Simulation summary

Calculations on tetragonal Rh2PdSb (rhodium palladium antimonide) in I4/mmm, #139 with r2SCAN yield an unscreened Drude ħω_p of 5.22 eV, a lowest bare plasma energy over all polarisations of 4.62 eV, a first (lowest) plasmon energy of 20.68 eV, a −ε′/ε″ (633 nm) of 0.34, an absorptance averaged over the solar spectrum in the opaque limit of 37 % and a visible light transmittance of a 10 nm film of 24 %. With r2SCAN, we obtain for tetragonal intermetallic VNi4Pt4 in I4/mmm, #139 an unscreened Drude ħω_p of 4.81 eV, a lowest bare plasma energy over all polarisations of 4.45 eV, a −ε′/ε″ (633 nm) of 0.39, an absorptance averaged over the solar spectrum in the opaque limit of 28 %, a visible light transmittance of a 10 nm film of 11 % and a hyperbolic bandwidth of 0.00 eV. Calculations on monoclinic intermetallic Mg3Zn4Al2 in C2/m, #12 with r2SCAN yield an unscreened Drude ħω_p of 7.23 eV, a lowest bare plasma energy over all polarisations of 6.75 eV, a first (lowest) plasmon energy of 12.70 eV, a −ε′/ε″ (633 nm) of 0.71, an absorptance averaged over the solar spectrum in the opaque limit of 21 % and a visible light transmittance of a 10 nm film of 11 %. With r2SCAN+rVV10, we obtain for rhombohedral BiAs3 (bismuth arsenide) in R-3m, #166 an unscreened Drude ħω_p of 2.11 eV, a first (lowest) plasmon energy of 17.39 eV, an absorptance averaged over the solar spectrum in the opaque limit of 47 %, a visible light transmittance of a 10 nm film of 21 %, a hyperbolic bandwidth of 0.00 eV and an absorptive part ε_2 of the interband dielectric function averaged from 800 to 2500 nm of 31. With r2SCAN, we obtain for tetragonal intermetallic Ni5Zn2Al in I4/mmm, #139 an unscreened Drude ħω_p of 4.09 eV, a lowest bare plasma energy over all polarisations of 3.62 eV, a first (lowest) plasmon energy of 15.64 eV, a −ε′/ε″ (633 nm) of 0.63, an absorptance averaged over the solar spectrum in the opaque limit of 36 % and a visible light transmittance of a 10 nm film of 31 %. With r2SCAN, we obtain for SrMg2Au2Ga2 in R-3m an unscreened Drude ħω_p of 5.35 eV, a lowest bare plasma energy over all polarisations of 3.98 eV, a first (lowest) plasmon energy of 11.52 eV, a −ε′/ε″ (633 nm) of 0.58, an absorptance averaged over the solar spectrum in the opaque limit of 38 % and a visible light transmittance of a 10 nm film of 44 %. Calculations on rhombohedral intermetallic Hf2VIr3 in R-3m, #166 with r2SCAN yield an unscreened Drude ħω_p of 3.77 eV, a lowest bare plasma energy over all polarisations of 3.61 eV, a first (lowest) plasmon energy of 16.20 eV, an absorptance averaged over the solar spectrum in the opaque limit of 41 %, a visible light transmittance of a 10 nm film of 14 % and a hyperbolic bandwidth of 0.00 eV. With r2SCAN, we obtain for orthorhombic intermetallic Y2Rh2Zn in Immm, #71 an unscreened Drude ħω_p of 4.22 eV, a lowest bare plasma energy over all polarisations of 3.60 eV, a first (lowest) plasmon energy of 12.22 eV, an absorptance averaged over the solar spectrum in the opaque limit of 45 %, a visible light transmittance of a 10 nm film of 32 % and a hyperbolic bandwidth of 0.00 eV. Calculations on tetragonal Ba2AgTe4 (barium silver telluride) in P-4m2, #115 with r2SCAN+rVV10 yield an unscreened Drude ħω_p of 4.32 eV, a lowest bare plasma energy over all polarisations of 0.59 eV, a first (lowest) plasmon energy of 2.19 eV, a transparency window width above the plasmon energy of 0.17 eV, an absorptance averaged over the solar spectrum in the opaque limit of 49 % and a visible light transmittance of a 10 nm film of 90 %. Calculations on hexagonal Sr2NiPdP2 (strontium nickel palladium phosphide) in P-6m2, #187 with r2SCAN yield an unscreened Drude ħω_p of 4.50 eV, a lowest bare plasma energy over all polarisations of 0.51 eV, a first (lowest) plasmon energy of 13.83 eV, a −ε′/ε″ (633 nm) of 0.25 and an absorptance averaged over the solar spectrum in the opaque limit of 48 %. Calculations on Cu5AgZn6 in Cmmm with r2SCAN yield an unscreened Drude ħω_p of 9.22 eV, a lowest bare plasma energy over all polarisations of 9.11 eV, a first (lowest) plasmon energy of 11.72 eV, a −ε′/ε″ (633 nm) of 3.6, an absorptance averaged over the solar spectrum in the opaque limit of 18 % and a visible light transmittance of a 10 nm film of 42 %. With r2SCAN, we obtain for tetragonal intermetallic Rh2TaGa in I4/mmm, #139 an unscreened Drude ħω_p of 3.09 eV, a lowest bare plasma energy over all polarisations of 1.96 eV, a first (lowest) plasmon energy of 17.70 eV, an absorptance averaged over the solar spectrum in the opaque limit of 47 %, a visible light transmittance of a 10 nm film of 18 % and a hyperbolic bandwidth of 0.00 eV. Calculations on orthorhombic intermetallic Sc6Rh5Cu in Immm, #71 with r2SCAN yield an unscreened Drude ħω_p of 4.18 eV, a lowest bare plasma energy over all polarisations of 3.53 eV, a first (lowest) plasmon energy of 11.33 eV, a −ε′/ε″ (633 nm) of 0.54, an absorptance averaged over the solar spectrum in the opaque limit of 40 % and a visible light transmittance of a 10 nm film of 46 %. With r2SCAN, we obtain for cubic intermetallic CeRh3 in Pm-3m, #221 an unscreened Drude ħω_p of 5.50 eV, a first (lowest) plasmon energy of 10.60 eV, a −ε′/ε″ (633 nm) of 0.77, an absorptance averaged over the solar spectrum in the opaque limit of 38 %, a visible light transmittance of a 10 nm film of 29 % and an absorptive part ε_2 of the interband dielectric function averaged from 800 to 2500 nm of 39. Calculations on hexagonal intermetallic SrPd3AgIn in P-6m2, #187 with r2SCAN yield an unscreened Drude ħω_p of 4.96 eV, a lowest bare plasma energy over all polarisations of 3.64 eV, a first (lowest) plasmon energy of 7.15 eV, a −ε′/ε″ (633 nm) of 0.32, an absorptance averaged over the solar spectrum in the opaque limit of 38 % and a visible light transmittance of a 10 nm film of 28 %. With r2SCAN, we obtain for monoclinic intermetallic CuAgAu in P2_1/m, #11 an unscreened Drude ħω_p of 7.30 eV, a lowest bare plasma energy over all polarisations of 6.59 eV, a −ε′/ε″ (633 nm) of 1.7, an absorptance averaged over the solar spectrum in the opaque limit of 23 %, a visible light transmittance of a 10 nm film of 42 % and a hyperbolic bandwidth of 0.00 eV.